Calculated properties

With SCAN, we obtain for monoclinic LaVI$_{5}$O$_{16}$ (P2$_{1}$/c, #14) an energy of formation of -1.10 eV/atom.
Calculations on ordered Al0.25In0.25Ga0.5P0.75As0.25 (Cm) with GFN1-xTB (tight binding) yield a volume of 23.0 Å³/atom.
With DFT-LDA, we obtain for rhombohedral V-Rh-Bi compound V$_{6}$Rh$_{7}$Bi$_{7}$ (R3, #146) (remark: the magnetic order is undecided) a largest atomic moment of 0.43 μB, a magnetisation of 0.06 T, a size of the spin polarisation at Fermi level of 85 % and a lead of parallel spins over the best other order of 4 meV per magnetic atom.
With r2SCAN meta-GGA, we obtain for trigonal cesium rubidium osmium oxide (CsRb$_{3}$Os$_{2}$O$_{8}$) (P-3m1, #164) an electrons per atom (filled shells, Cs 5p) of 5.9, a band centre from the valence band top (filled shells, Cs 5p) of -8.85 eV, an electrons per atom (filled shells, Rb 4p) of 6.0, a band centre from the valence band top (filled shells, Rb 4p) of -11.65 eV, an electrons per atom (filled shells, Os 5d) of 5.1 and a band centre from the valence band top (filled shells, Os 5d) of -6.07 eV.
Calculations on GdNiGa3Ge (I4/mmm) with r2SCAN meta-GGA yield an energy of formation of -0.42 eV/atom.
With r2SCAN meta-GGA, we obtain for orthorhombic Li$_{2}$(OH)I (Pnma, #62) an electron Frohlich coupling of 2.15, an electron polaron binding of 87 meV, an electron polaron mass of 0.63 m_e and a mean longitudinal polar phonon of 39 meV.
With r2SCAN meta-GGA, we obtain for orthorhombic calcium bismuth tin oxide (CaBi$_{2}$SnO$_{8}$) (Cmmm, #65) a hydrostatic bulk modulus of 141 GPa.
Calculations on a tetragonal BaSiAs$_{2}$(102) slab (I-42d, #122) with r2SCAN+rVV10 yield a surface energy of 0.75 J/m2.
With r2SCAN meta-GGA, we obtain for tetragonal Ca-Pd-Zn compound Ca$_{3}$Pd$_{5}$Zn$_{2}$ (P4/mbm, #127) a states at the Fermi level per eV per atom of its element (Ca 3d) of 0.38, a states at the Fermi level per eV per atom of its element (Pd 4d) of 0.15 and a states at the Fermi level per eV per atom of its element (Zn 3d) of 0.008.
Calculations on rhombohedral potassium cobalt iridium sulfide (K$_{4}$CoIr$_{3}$S$_{8}$) (R-3m, #166) with r2SCAN shifted to the HSE06 gap yield a refractive index at 589 nm (across c) of 3.49 and a refractive index at 589 nm (along c) of 2.57.
Calculations on rhombohedral rubidium chromium selenide (RbCrSe$_{2}$) (R-3m, #166) (90° spin spiral) with HSE06 hybrid DFT yield a largest spin moment on one atom of 3.101 μB and an energy relative to the parallel start of 65.19 meV per Cr atom.
With r2SCAN meta-GGA, we obtain for hexagonal calcium molybdenum arsenide (Ca$_{2}$Mo$_{3}$As$_{3}$) (P-6m2, #187) a shear modulus of 35.5 GPa, a Young's modulus of 92.6 GPa, a Poisson ratio of 0.30, a density of 5.87 g/cm³, a hydrostatic bulk modulus of 75.9 GPa and a universal anisotropy index of 1.9.